SrP2N4 (Imm2) was studied in r2SCAN meta-GGA, where its unit-cell volume equals 350.3 Å³, its number of formula units Z equals 4 and its volume per atom equals 12.51 Å³. Sc2Co2SnSi (Fmm2) was studied in DFT (PBEsol), where its unit-cell volume equals 376.7 Å³ and its number of formula units Z equals 4. BaPoS3 (Pnma) was studied in r2SCAN+rVV10, where its unit-cell volume equals 568.0 Å³ and its number of formula units Z equals 4. orthorhombic yttrium monoaluminate was studied in LAK, where its unit-cell volume equals 207.2 Å³ and its number of formula units Z equals 4. Ni2Pt6Sn (C2/m) was studied in r2SCAN meta-GGA, where its unit-cell volume (Z = 2) equals 267.8 Å³. RhAl (R-3m) was studied in DFT (PBE), where its unit-cell volume (hexagonal axes) equals 85.53 Å³ and its number of atoms in the cell equals 6. HfGeSe3 (R-3) was studied in r2SCAN+rVV10, where its unit-cell volume (hexagonal axes, Z = 6) equals 744.6 Å³. Within DFT (PBEsol), Rb3Lu2Sc7Te12 (C2/m) is found to have a unit-cell volume (Z = 2) of 1400 Å³.